Q: What does r²SCAN give for CaPt₂B in #180?
A: The density is 11.27 g/cm³, the energy above competing phases is -11 meV/atom, the cohesive energy is 5.77 eV/atom and the states at Fermi level is 0.41 per eV per atom.

Q: What does r²SCAN give for amorphous Zr66Mo34 (remark: a learned potential made the glass)?
A: The density is 7.476 g/cm³, the mean coordination is 12.596, the mean bond length is 3.105 Å and the formation energy is 0.141 eV/atom.

Q: What does r²SCAN give for Hf₃O₅ in #12?
A: The density is 9.60 g/cm³, the energy above competing phases is 268 meV/atom, the cohesive energy is 7.46 eV/atom and the states at Fermi level is 0.18 per eV per atom.

Q: What does r²SCAN give for ReOs2 in Cmcm?
A: The density is 22.07 g/cm³, the energy above competing phases is 10 meV/atom, the cohesive energy is 8.01 eV/atom and the states at Fermi level is 0.65 per eV per atom.

Q: What does r²SCAN+rVV10 give for SmBiS3 in Pnma?
A: The density is 6.32 g/cm³ and the energy above competing phases is 8 meV/atom.

Q: What does r²SCAN give for Sc17TaMo2TcO36 in P1?
A: The density is 4.69 g/cm³, the energy above competing phases is 12 meV/atom and the cohesive energy is 6.90 eV/atom.

Task: estimate the rev-vdW-DF2 result for Cu₃Ga₇Al₄(NH₃)₄Se₁₈ in #5.
Answer: density 4.31 g/cm³ and energy above competing phases 6 meV/atom

Task: estimate the r²SCAN+U result for CuBe₃CoO₅ in #186.
Answer: density 4.76 g/cm³ and energy above competing phases 18 meV/atom

Q: What does r²SCAN+rVV10 give for ordered Mg₀.₂₅Cd₀.₅Zn₀.₂₅Se in #121?
A: The density is 4.99 g/cm³, the energy above competing phases is 16 meV/atom and the cohesive energy is 3.04 eV/atom.

Task: estimate the r²SCAN result for Fe₅Al in #65.
Answer: density 7.05 g/cm³

Q: What does r²SCAN give for Ba₂SnSbO₆ in #123 (nonmagnetic calculation)?
A: The density is 6.88 g/cm³, the cohesive energy is 5.00 eV/atom and the states at Fermi level is 0.052 per eV per atom.

Q: What does r²SCAN give for CaAs2Se4 in R-3m?
A: The density is 4.84 g/cm³ and the cohesive energy is 3.20 eV/atom.